Al2Ga2GeO8 (space group C2/m, no. 12) (T = 300 K) was studied in DFT (r2SCAN), where its median speed (heat carriers along the worst direction) equals 3.3 km/s and its median lifetime (heat carriers along the worst direction) equals 24 ps.
S2Se2VW (space group P-6m2, no. 187) (T = 300 K) was studied in r²SCAN+rVV10, where its median speed (heat carriers along the best direction) equals 2.4 km/s and its median lifetime (heat carriers along the best direction) equals 47 ps.
Within DFT (r2SCAN), MnOSbSm (space group P4/nmm, no. 129) (T = 300 K) is found to have a median speed (heat carriers along the best direction) of 1.4 km/s and a median lifetime (heat carriers along the best direction) of 10 ps.
As3Ba3NbO (space group Pnma, no. 62) (T = 300 K) was studied in r²SCAN+rVV10, where its median speed (heat carriers along the best direction) equals 1.4 km/s and its median lifetime (heat carriers along the best direction) equals 11 ps.
Within DFT (r2SCAN), IrF4 (space group Fdd2) (at 300 K) is found to have a median speed (heat carriers along the worst direction) of 1.1 km/s and a median lifetime (heat carriers along the worst direction) of 22 ps.
BiNSr3 (space group P63/mmc, no. 194) (T = 300 K) was studied in r²SCAN+rVV10, where its median speed (heat carriers along the worst direction) equals 1.4 km/s and its median lifetime (heat carriers along the worst direction) equals 13 ps.
BaZnTe2O7 (space group Ama2) (at 300 K) was studied in DFT (r2SCAN), where its median speed (heat carriers along the worst direction) equals 2.0 km/s and its median lifetime (heat carriers along the worst direction) equals 31 ps.
Within r²SCAN+rVV10, CaSc2Te4 (space group P2/m, no. 10) (T = 600 K) is found to have a median speed (heat carriers along the worst direction) of 1.1 km/s and a median lifetime (heat carriers along the worst direction) of 9.1 ps.
CrS8Zr3 (space group R-3m, no. 166) (T = 600 K) was studied in r²SCAN+rVV10, where its median speed (heat carriers along the best direction) equals 2.9 km/s and its median lifetime (heat carriers along the best direction) equals 8.2 ps.
InO4Sb (space group Cmmm, no. 65) (T = 300 K) was studied in DFT (r2SCAN), where its median speed (heat carriers along the best direction) equals 3.4 km/s and its median lifetime (heat carriers along the best direction) equals 14 ps.
IO6PbRb (space group P6322, no. 182) (T = 300 K) was studied in DFT (r2SCAN), where its median speed (heat carriers along the best direction) equals 1.7 km/s and its median lifetime (heat carriers along the best direction) equals 12 ps.
Within DFT (r2SCAN), Ag2GeO6Te (space group P-31c, no. 163) (T = 600 K) is found to have a median speed (heat carriers along the worst direction) of 2.6 km/s and a median lifetime (heat carriers along the worst direction) of 1.5 ps.
Within r²SCAN+rVV10, Se9V2 (space group C2/c, no. 15) (T = 300 K) is found to have a median speed (heat carriers along the best direction) of 1.6 km/s and a median lifetime (heat carriers along the best direction) of 9.7 ps.
Within r²SCAN+rVV10, S3Zr (space group P21/m, no. 11) (T = 600 K) is found to have a median speed (heat carriers along the best direction) of 2.8 km/s and a median lifetime (heat carriers along the best direction) of 8.4 ps.
CoCsScSe3 (space group Cmcm, no. 63) (T = 300 K) was studied in r²SCAN+rVV10, where its median speed (heat carriers along the best direction) equals 1.4 km/s and its median lifetime (heat carriers along the best direction) equals 7.9 ps.
Within DFT (r2SCAN), AlKO12P4 (space group C2/m, no. 12) (T = 300 K) is found to have a median speed (heat carriers) of 2.2 km/s.
Within DFT (r2SCAN), CuMg(SeO3)2 (space group C2/m) (at 600 K) is found to have a median speed (heat carriers along the best direction) of 2.5 km/s and a median lifetime (heat carriers along the best direction) of 4.3 ps.
SrVO3Cl (space group Pnma) (at 300 K) was studied in DFT (r2SCAN), where its median speed (heat carriers along the best direction) equals 3.1 km/s and its median lifetime (heat carriers along the best direction) equals 0.67 ps.
B2ClLaO4 (space group P-1, no. 2) (T = 600 K) was studied in DFT (r2SCAN), where its median speed (heat carriers along the worst direction) equals 2.2 km/s and its median lifetime (heat carriers along the worst direction) equals 2.6 ps.
Within r²SCAN+rVV10, CsFe2Se3 (space group Cmcm, no. 63) (T = 300 K) is found to have a median speed (heat carriers along the worst direction) of 0.94 km/s and a median lifetime (heat carriers along the worst direction) of 10 ps.
Within DFT (r2SCAN), Al2N4Sr3 (space group Pnna, no. 52) (T = 300 K) is found to have a median speed (heat carriers along the worst direction) of 2.3 km/s and a median lifetime (heat carriers along the worst direction) of 9.8 ps.
Within r²SCAN+rVV10, alpha-SeSn (T = 300 K) is found to have a median speed (heat carriers along the best direction) of 1.2 km/s and a median lifetime (heat carriers along the best direction) of 8.9 ps.
O3RbV (space group Pbcm, no. 57) (T = 300 K) was studied in DFT (r2SCAN), where its median speed (heat carriers along the best direction) equals 3.2 km/s.
Ga2SSe2 (space group Imm2, no. 44) (T = 300 K) was studied in r²SCAN+rVV10, where its median speed (heat carriers along the worst direction) equals 1.3 km/s and its median lifetime (heat carriers along the worst direction) equals 34 ps.